DFT results

| formula | symmetry | system | method | remark | result |
|---|---|---|---|---|---|
| Co$_2$AgSn$_4$ | R$\bar{3}$m | - | r2SCAN | - | length of lattice vector a 4.170 angstrom; lattice parameter c 27.25 angstrom; density 8.507 g/cm^3; average nearest-neighbor distance 2.618 angstrom; minimum atomic pair distance r$_{min}$ 2.587 angstrom |
| amorphous ZnSnO$_3$ | - | chlorine interstitial (Cl$_{i}$), site average | r2SCAN | the same calculation in HSE06 failed its lab check; a learned potential made the glass | (0/+1) donor level above the valence band 0.97 eV; (-1/0) acceptor level above the valence band 0.45 eV; (-1/+1) transition level above the valence band 0.71 eV |
| SrMnRuAs2 | I-4m2 | - | r2SCAN | - | intraband plasma frequency 2.57 eV; v$_F$,rms 3.40 ×10⁵ m/s; ρ$_0$ × λ 26.9 ×10⁻¹⁶ Ω m²; min. plasma freq. 2.02 eV; max. plasma freq. 2.80 eV; product of bulk resistivity and mean free path (ρ$_{0λ}$) along the optimal axis 22.9 ×10⁻¹⁶ Ω m² |
| TaVSb$_4$ | Cm | - | r2SCAN | - | ρ × λ (worst axis) 139 ×10⁻¹⁶ Ω m² |
| Mg$_2$NiCr$_3$S$_8$ | R$\bar{3}$m | - | r2SCAN | - | relative change in magnetic moment per unit volumetric strain, (dM/M)/(dV/V) 0.42; bulk modulus (K) 87.9 GPa |
| CaCu$_2$GeSi | I4mm | - | r2SCAN | - | λ at the reflectance dip 570 nm; reflectance at the local minimum of the reflection spectrum 33 % |
| Sc4Cu2ZnAl | R-3m | neutral Cu vacancy, 32-atom cell | r2SCAN | - | density of states within about 0.4 eV of the Fermi energy 0.768 states/eV per atom |
| BaAl(BO$_3$)F$_2$ | P$\bar{6}$2c | fluorine vacancy (VF) | r2SCAN with HSE06 band edges | further charges may be stable | E$_{ZPL}$ (hole capture, initial charge 0) 6.02 eV; reorganization energy for hole capture by the q = 0 defect 1.86 eV; mean energy of the phonons coupled to hole capture by a centre of charge 0 61 meV; lower bound on the Huang–Rhys factor S for hole capture in charge state 0 30.7; crossing-point barrier for nonradiative multiphonon hole capture by the center in charge state 0 2.32 eV; luminescence band maximum for radiative capture of a hole by the defect with charge 0 4.16 eV |